Calculated properties

HfMnRuIr (space group F$\bar{4}$3m); DFT (r2SCAN); site-projected magnetic moment of Hf: -0.05 μB; site-projected magnetic moment of Mn: 3.90 μB; site-projected magnetic moment of Ru: 0.28 μB; site-projected magnetic moment of Ir: 0.24 μB
Sn$_{2}$Si$_{7}$C (space group R3m), +0.75% (0001) biaxial strain; DFT (r2SCAN); frequency of the lowest Γ-point optical mode (negative values denote imaginary frequencies): 53.39 cm^-1
Pt$_{5}$InSn (space group P4/mmm); DFT (r2SCAN); width of the hyperbolic region: 0.00 eV; mean imaginary part of the interband dielectric function from 800 to 2500 nm: 40
KSnCl$_{3}$ (space group R3c); r2SCAN+rVV10 shifted to the HSE06 gap; real part of the refractive index at 589 nm with the electric field perpendicular to c: 1.96; index of refraction for c-polarized light (589 nm): 1.91
SrCo3B2 (space group P6/mmm); DFT (r2SCAN); number of 3d electrons per cobalt atom in filled states: 7.9; occupied Co 3d band centre relative to E$_{F}$: -1.95 eV; number of 2p electrons per boron atom in filled states: 2.7; occupied B 2p band centre relative to E$_{F}$: -3.85 eV
Hg$_{3}$ZnS$_{2}$Se$_{2}$ (space group Cmm2); DFT (PBEsol); volume per atom: 25.5 Å³/atom
K$_{3}$AlP$_{2}$ (space group P$\bar{1}$); r2SCAN+rVV10; distance to the convex hull: 0.0 meV/atom; energy of cohesion: 2.90 eV/atom; density: 1.98 g cm⁻³
ilmenite-type LiNbO$_{3}$, Se substituting for O ($\mathrm{Se_{O}}$), substitution level 1/24; DFT (PBEsol); energy of substitution: 4.31 eV
Bi$_{7}$SbO$_{12}$ (space group P1); DFT (r2SCAN); volume per atom: 18.1 Å³/atom
CoIr$_{2}$Te$_{6}$ (space group C2/m); DFT (r2SCAN); average partial charge on cobalt by Bader partitioning: 0.21 e; average partial charge on iridium by Bader partitioning: -0.39 e; average partial charge on tellurium by Bader partitioning: 0.10 e
In8P7Sb (space group R3m), neutral In vacancy (site 7 of 8), 48-atom cell; hybrid DFT (HSE06); theoretical gap between the highest occupied and lowest unoccupied levels: 0.000 eV
CuPdO2 (space group Pmna); r2SCAN+U; magnetization M: 0.00 Bohr magnetons per atom
Pd$_{2}$GeSi (space group Fm$\bar{3}$m); MACE-MPA-0 (machine-learned potential); bulk modulus K: 127 GPa
ZrBrCl (space group R3m), isolated sheet, N = 2 layers; DFT (r2SCAN) (remark: doubtful); surface electron affinity (EA): 3.39 eV
Y3Au2In4 (space group C2/m); DFT (r2SCAN); elastic stiffness C46: 0.9 GPa
MnAu$_{8}$ (space group I4/mmm); DFT (r2SCAN); magnetization M: 0.00 Bohr magnetons per atom
HgCd2 (space group I4/mmm); r2SCAN+rVV10; magnetization M: 0.00 Bohr magnetons per atom
Cs2Ag3GaTe4 (space group Ibam); hybrid DFT (HSE06); theoretical minimum direct band gap: 2.03 eV
amorphous Ti42Te58 oxide; r2SCAN+rVV10 (remark: a learned potential made the glass); specific heat capacity in the harmonic approximation at 500 K: 0.530 J/g·K; specific heat capacity in the harmonic approximation at 600 K: 0.547 J/g·K
Ti$_{4}$CrAu$_{3}$ (space group P4/mmm); DFT (r2SCAN); elastic stiffness C11: 196 GPa; elastic stiffness C12: 103 GPa; elastic stiffness C13: 110 GPa; elastic stiffness C33: 180 GPa; elastic stiffness C44: 76.0 GPa; elastic stiffness C66: 50.5 GPa
Ba$_{18}$Y$_{11}$BiMo$_{6}$O$_{54}$ (space group P$\bar{1}$); DFT (r2SCAN); formation enthalpy: -3.10 eV/atom
Cr$_{3}$Fe$_{3}$Si$_{2}$P (space group P$\bar{6}$2m), double counting: fixed, bands: r2scan, kelvin: 600; r2SCAN+DMFT at 600 K with a fixed double counting; DMFT magnetic-ion character of the band-edge states (lesser of the two edge values, 0 if there is no gap or a broad band defines it): 0.00 %
Sr$_{3}$Au$_{4}$P$_{2}$ (space group C2/m); DFT (r2SCAN); real part ε$_{1}$ of the complex permittivity for 633 nm light: 13; imaginary part of the dielectric function at 633 nm: 14
HfZrSb(001) surface (space group I4/mmm); DFT (r2SCAN); γ$_{surf}$: 1.23 J m⁻²